First-principles data

Q: What does r2SCAN meta-GGA give for monoclinic CaSn(PO4)2 in C2/c?
A: The electron Frohlich coupling is 3.17, the electron polaron binding is 193 meV, the electron polaron mass is 1.4 m_e, the hole Frohlich coupling is 5.87 and the mean longitudinal polar phonon is 58 meV.

Task: estimate the r2SCAN meta-GGA result for tetragonal Ir2ZnB2 (1 0 3) in I4/mmm (B termination above Ir).
Answer: tensile surface stress averaged over directions 0.4 N/m

Q: What does r2SCAN meta-GGA give for monoclinic Sr2Al (0 0 1) in C2/m (Sr termination above Sr and Al)?
A: The work function is 2.52 eV.

Task: estimate the PET-OMat-S (machine-learned potential) result for neutral V_Sn (site 2 of 2) in tetragonal USn3 in P4/mmm (U-rich environment, 32 atoms per supercell).
Answer: formation energy 0.53 eV

Q: What does GGA-PBEsol give for tetragonal Rh2CoSn in I4/mmm?
A: The resistivity at 300 K (a) is 12 μΩ cm and the resistivity at 300 K (c) is 7.2 μΩ cm.

Q: What does r2SCAN meta-GGA give for Ta6Ga5 in P63/mmc?
A: The magnetic moment is 0.00 μB per atom.

Q: What does r2SCAN+rVV10 give for orthorhombic YbCmSe3 in Cmcm?
A: The site moments (Yb) is -0.64 μB and the site moments (Cm) is 6.75 μB.

Task: estimate the r2SCAN+U result for MgMoF6 in R-3.
Answer: magnetic moment 0.25 μB per atom

Task: estimate the r2SCAN+rVV10 result for rhombohedral Sb2Se2S in R-3m.
Answer: volume 26.2 Å³ per atom

Task: estimate the r2SCAN meta-GGA result for tetragonal Ca3Ag2 (1 0 0) in P4/mbm (thickness t = 16.0 Å).
Answer: work function 2.89 eV

Task: estimate the r2SCAN+rVV10 result for rhombohedral ordered SrTe0.25S0.75 in R-3m.
Answer: mean phonon frequency (Sr) 119 cm-1, mean phonon frequency (Te) 100 cm-1 and mean phonon frequency (S) 194 cm-1

Q: What does HSE06 hybrid DFT give for monoclinic Cu2ZnGeS3Te in Cm ([001]–[010] shear strain: +3%)?
A: The lowest optical phonon at the zone centre (negative if imaginary) is 71.10 cm⁻¹.

Task: estimate the r2SCAN+rVV10 result for cubic TiRu(100)/tetragonal SnO2(100), lattice match 2.
Answer: shortest distance across 1.87 Å and interface dipole -2.09 eV

Q: What does r2SCAN meta-GGA give for triclinic CaTiS3 (calcium titanium sulfide) in P1?
A: The nearest neighbours (Ti–S) is 2.22 Å and the nearest neighbours (Ca–S) is 2.81 Å.

Task: estimate the GGA-PBEsol result for tetragonal BaAg2As2 in P4/mmm.
Answer: lowest optical phonon at the zone centre (negative if imaginary) 75.69 cm⁻¹

Task: estimate the r2SCAN+U ΔSCF result for trigonal Sr3Ga3SbSi2O14 in P321.
Answer: Stokes shift of Ce³⁺ 0.32 eV